DFT results

orthorhombic Ta3WC4 in Pmmm
functional: DFT (PBEsol)
conventional cell volume (Z = 1): 85.99 Å³

K2GeF6 in P-3m1
functional: DFT (PBEsol)
conventional cell volume: 128.4 Å³
number of formula units Z: 1

tetragonal NbV2Ru3 in P4/mmm
functional: DFT (r2SCAN)
cell volume (6 atoms): 85.32 Å³

bcc potassium metal
functional: PET-MAD-S 1.6 (machine-learned potential)
conventional cell volume: 150.8 Å³
number of atoms in the cell: 2

NbMnRu2 in Fm-3m
functional: DFT (PBE)
volume of the conventional unit cell (16 atoms): 237.6 Å³
volume per atom: 14.85 Å³

tetragonal ZrMn4Al8 in I4/mmm
functional: DFT (r2SCAN)
unit-cell volume (26 atoms): 388.2 Å³
volume per atom: 14.93 Å³

trigonal Rb3Zn2VF9 in P-3m1
functional: r2SCAN+U
volume of the conventional unit cell (Z = 1): 211.6 Å³

trigonal Mg2Cd4SSe5 in P3m1
functional: r2SCAN+rVV10
unit cell volume: 324.5 Å³
number of atoms in the cell: 12
volume per atom: 27.04 Å³

hexagonal BaNiO2 in P6/mmm
functional: r2SCAN+U
unit cell volume: 372.7 Å³
number of formula units Z: 6
volume per atom: 15.53 Å³

N-phase sodium niobium oxide
functional: DFT (PBEsol)
unit cell volume (hexagonal axes, 30 atoms): 358.8 Å³
volume per atom: 11.96 Å³

ZrTi2Pt2NiGe3 in Cm
functional: DFT (PBEsol)
volume of the conventional unit cell: 307.4 Å³
number of atoms in the cell: 18

rhombohedral CaLa2Y2 in R-3m
functional: DFT (r2SCAN)
unit cell volume (hexagonal axes): 559.4 Å³
number of formula units Z: 3

Sc3As2S in Immm
functional: hybrid DFT (HSE06)
unit cell volume: 233.4 Å³
number of formula units Z: 2
volume per atom: 19.45 Å³

triclinic Cs8Hf2Zr2Ti11GeO35Te in P1
functional: DFT (r2SCAN)
unit cell volume (Z = 1): 1101 Å³

hexagonal HfPdNiAl in P-6m2
functional: DFT (PBEsol)
volume of the conventional unit cell (8 atoms): 122.8 Å³

orthorhombic PbCdS2 in Pmn21
functional: PET-MAD-S 1.6 (machine-learned potential)
remark: doubtful: it relaxed to a cell whose proportions differ from the given one's by over 8%
conventional cell volume: 200.5 Å³
number of formula units Z: 2